Computed values

GdIr2 (Fd-3m) by HSE06+D3 → spin moment of gadolinium 7.13 μB